First-principles data

| crystal | symmetry | case | method | remark | result |
|---|---|---|---|---|---|
| rhombohedral Ca2LaNi3Pt6 | R-3m, No. 166 | - | r2SCAN | - | states at the Fermi level per eV per atom of its element (Ca 3d) 0.15; states at the Fermi level per eV per atom of its element (La 5d) 0.38; states at the Fermi level per eV per atom of its element (La 4f) 0.060; states at the Fermi level per eV per atom of its element (Ni 3d) 0.74; states at the Fermi level per eV per atom of its element (Pt 5d) 0.43 |
| tetragonal CdZn3Se4 | P-4m2, No. 115 | vacancy on the selenium sublattice, site 2g at 0 0.5 0.14, in the growth that favours it most | r²SCAN+rVV10 with HSE06 band edges | further charges may be stable | formation energy with Fermi level at valence band top (charge +2) 0.01 eV; formation energy with Fermi level at valence band top (charge +1) 0.95 eV; formation energy with Fermi level at valence band top (charge 0) 1.42 eV |
| RbSc(AsO4)F | Pna21 | - | r2SCAN | - | energy above hull 0.0 meV/atom; cohesive energy 5.15 eV/atom; density 3.64 g/cm³ |
| 2H-AlN | - | complex formed by aluminum-site magnesium and a vacancy on the aluminum sublattice | PBE0 | Mg_Al–v_Al can rearrange into a lower defect | metastable transition level above valence band (+1/0) 0.69 eV |
| TaN(11-20) [P-62m] grown on cubic TiC(100) | - | - | r²SCAN+rVV10 | - | shortest distance across 1.42 Å |
| rhombohedral RbK3(NO3)4 | R32, No. 155 | - | r²SCAN shifted to the HSE06 gap | - | onset of direct absorption at 1 per μm 5.62 eV; computed onset above band gap 0.51 eV; onset of direct absorption at 10 per μm 6.65 eV; direct absorption at 589 nm 0.00 per μm; efficiency of an ideal solar cell 0.5 μm thick by direct absorption 0.0 % |
| orthorhombic LaAg2Ga | Amm2, No. 38 | - | r2SCAN | - | bulk modulus 73 GPa |
| trigonal RbYZnCl6 | P-31c, No. 163 | - | r²SCAN+rVV10 | - | band centre from the valence band top (filled shells, Cl 3p) -1.10 eV |
| hexagonal TaWSSe3 | P-6m2, No. 187 | neutral vacancy on the selenium sublattice (site 3 of 3), 36-atom cell, from the pure elements | HSE06 | doubtful: it includes the strain energy of another functional's geometry | formation energy 3.46 eV |
| triclinic Cs3RbPd2TeSe3 | P1, No. 1 | - | PBEsol | - | hole mass (harmonic mean over directions) 1.115 m_e; shear modulus (Hill average) 9.54 GPa; Young's modulus (Hill average) 25.60 GPa; highest zone-centre vibration of the computed cell 223.8 cm⁻¹; energy of mixing from Cs3RbPd2Te4 and Cs3RbPd2Se4 in the C2 structure 8.268 meV/atom; Poisson's ratio (Hill average) 0.341 |
| tetragonal Ag2MgSiTe4 | I-42m, No. 121 | silicon-site phosphorus, in the growth that favours it most | r²SCAN+rVV10 with HSE06 band edges | - | formation energy with Fermi level at valence band top (charge +1) 1.08 eV; formation energy with Fermi level at valence band top (charge 0) 1.58 eV; formation energy with Fermi level at valence band top (charge -1) 2.52 eV |
| tetragonal Mg2CuGaSe4 | I-42m, No. 121 | selenium-site arsenic, 1 in 20 | r2SCAN | - | substitution energy 2.07 eV |
| monoclinic TaXe15N16H16O48F32 | Cm, No. 8 | - | r²SCAN+D4 | the magnetic order is undecided | largest atomic moment 0.37 μB; magnetisation 0.01 T; lead of parallel spins over the best other order 0.0 meV per magnetic atom |
| orthorhombic Sc2SbSe | Pmmn, No. 59 | - | r2SCAN | - | electrons per atom (filled shells, Sc 3d) 1.8; band centre from the Fermi level (filled shells, Sc 3d) -2.65 eV; electrons per atom (filled shells, Sb 5s) 1.6; band centre from the Fermi level (filled shells, Sb 5s) -9.73 eV; electrons per atom (filled shells, Sb 5p) 4.0; band centre from the Fermi level (filled shells, Sb 5p) -2.77 eV |
| CsNaS2 | Imm2 | - | r2SCAN | - | formation energy -0.97 eV/atom |
| SrPt5Sb2 | Immm | - | r2SCAN | - | resistivity times mean free path along worst axis 18.2 ×10⁻¹⁶ Ω m² |
| hexagonal LaCo3Ga2 | P6/mmm, No. 191 | - | r²SCAN+rVV10 | - | density of states within about 0.4 eV of the Fermi level 0.703 states/eV per atom; spin polarisation near the Fermi level -39.75 %; largest spin moment on one atom 1.727 μB |
| L12 CrPt3 | Pm-3m, No. 221 | chromium-site calcium, 1 in 8 | PBEsol | - | density of states within about 0.4 eV of the Fermi level 1.080 states/eV per atom; spin polarisation near the Fermi level 56.96 %; largest spin moment on one atom 2.714 μB |
| rhombohedral CuRhO2(01-12) with a rhombohedral BaNiF6(11-20) overlayer | - | - | r²SCAN+rVV10 with HSE06 band edges | - | valence offset (film less substrate) -2.65 eV; conduction offset (film less substrate) -0.958 eV |
| orthorhombic MnVO4 | Imma, No. 74 | - | r²SCAN+U | - | electron mass (along b) 0.63 m_e; electron mass (along a) 6.7 m_e; electron mass (along c) 10 m_e |
| tetragonal Rb5CuO2Te | P4/mmm, No. 123 | at 300 K | r²SCAN+rVV10 | - | frequency below which heat is carried (50%) 27 cm-1; frequency below which heat is carried (90%) 92 cm-1 |
| Nb6NiRh | Pm-3 | - | r2SCAN | - | mean Bader basin volume (Nb) 16.0 Å³; mean Bader basin volume (Ni) 16.7 Å³; mean Bader basin volume (Rh) 20.9 Å³ |
| orthorhombic Sr2AgCd | Amm2, No. 38 | on the lattice of Sr2AgZn | r2SCAN | - | lowest optical phonon at the zone centre (negative if imaginary) 69.00 cm⁻¹ |
| Ca3Bi2F | Pnma | - | r²SCAN+rVV10 | - | computed band gap 0.00 eV |